Calculated properties

[DFT-r2SCAN] Mg2AgAu5 (space group I4/mmm, No. 139): Fermi-level DOS projected onto Ag 4d orbitals (per eV per Ag atom) = 0.048, Fermi-level DOS projected onto Au 5d orbitals (per eV per Au atom) = 0.082
[OFR2] BaSr2S3 (space group P-3m1): calculated band-gap energy = 2.41 eV
[PBEsol+D3(BJ)] KAlSe2 (space group I4/mcm, No. 140), biaxially strained by +1.2% in the (001) plane: harmonic average of the effective mass of holes over crystal directions = 0.747 m_0, ΔE vs. the undeformed cell = 1.082 meV per atom, direction-averaged in-plane stress σ_ip (positive for tension) = 0.795 GPa
[DFT-r2SCAN] Cs2PdTeO6 (space group P-3m1, No. 164): unit-cell edge length a = 6.440 Å, c = 5.350 Å, density = 5.149 g cm⁻³, mean distance to the closest neighbouring atom = 2.219 Å
[r2SCAN+rVV10] tetragonal YSi2(001) grown on SrTiO3(100): shortest distance across the interface = 1.83 Å, interface dipole = 0.229 eV
[DFT-PBEsol] Mn3Co (space group Pm-3m) (remark: doubtful): DOS within ~0.2 eV of E_F = 1.379 states/eV per atom, mean magnitude of the group velocity on the Fermi surface = 2.869 10⁵ m/s, Voigt–Reuss–Hill shear modulus = 152.5 GPa, aggregate Young's modulus Y (VRH) = 393.1 GPa, elastic stiffness coefficient c11 = 418.2 GPa, elastic stiffness coefficient c12 = 255.9 GPa
[mBEEF] CsVOCl4 (space group C2, No. 5) (remark: doubtful): harmonic average of the effective mass of holes over crystal directions = 4.288 m_0
[r2SCAN+U] Na2VOF4 (space group C2/c, No. 15): distance to the convex hull = 0.0 meV per atom, density = 3.03 g cm⁻³
[DFT-r2SCAN] Ta2AlCo5 (space group C222), +2.4% uniaxial strain along [100]: frequency of the lowest Γ-point optical mode (negative values denote imaginary frequencies) = 93.41 cm^-1
[DFT-r2SCAN] ordered ZnSn0.5Ge0.5N2 (space group Pmn21, No. 31): ferroelectric switching barrier (upper bound) = 249 meV per atom, potential-well depth of the polar phase (upper limit) = 249 meV per atom, energy of the nonpolar reference structure relative to the polar phase = 249 meV per atom
[r2SCAN+rVV10] BeS(110) grown on Si2CN4(100): work per unit area to separate the interface into two free surfaces = 0.91 J/m², shortest distance across the interface = 1.62 Å, interface dipole = -0.05 eV
[DFT-r2SCAN] Cu2In2O5 (space group Pna21, No. 33), neutral indium vacancy defect, under In-rich growth conditions, 4a site at x = 0.21, y = 0.29, z = 0.39: ΔM_tot = 1 μ_B
[DFT-r2SCAN] Sm2Ti2O5S2 (space group I4/mmm) (remark: 4f levels left out): calculated E_g^dir = 1.15 eV [measured: band gap = 2.0 eV (approximate value)]
[DFT-r2SCAN] LiSc(CN2)2 (space group Pbcn, No. 60): effective mass of holes in the a direction = 1.1 m_0, hole effective mass along [001] = 1.4 m_0, hole effective mass along the b axis = 1.4 m_0
[r2SCAN+rVV10] CrO3 (space group Pnma, No. 62): formation enthalpy = -1.64 eV/atom [measured: CrO3 (orthorhombic, Ama2): formation enthalpy = -589.5 kJ/mol (298 K)]
[DFT-r2SCAN] Cu7Ga (space group Fm-3m): nearest-neighbour spacing d(Cu–Cu) = 2.55 Å, nearest-neighbour bond length d(Cu–Ga) = 2.55 Å
[DFT-HSE06] CsCeBr4 (space group Cmcm, No. 63): calculated band-gap energy = 4.70 eV
[DFT-r2SCAN] HfZr2N4(203) surface (space group C2/m, No. 12): E_vac − E_VBM = 5.48 eV
[DFT (LDA)] Ag2AlBO4 (space group I-4): calculated band-gap energy = 0.78 eV
[DFT-HSE06] Rb2KSbSe4 (space group I-42m): calculated E_g^dir = 2.51 eV, calculated E_g^SOC = 2.45 eV, calculated min. direct gap (incl. SOC) = 2.45 eV
[r2SCAN+U] MnScVO5 (space group C2/c): maximum altermagnetic spin splitting = 0.38 eV, mean altermagnetic band splitting = 0.110 eV, energy by which the lowest altermagnetic ordering is favored over its best non-AM competitor = 0.3 meV per magnetic atom
[DFT-HSE06] Cu3Ni4SnV16O48 (space group C2, No. 5): formation enthalpy = -2.14 eV/atom
[r2SCAN+SOC] CaYPt2 (space group Fm-3m, No. 225): mean atomic volume = 20.8 Å^3/atom
[r2SCAN+rVV10] MoP(10-11) grown on HfH2(101): work per unit area to separate the interface into two free surfaces = 3.31 J/m², shortest distance across the interface = 1.90 Å, work function difference (MoP minus HfH2) = 0.818 eV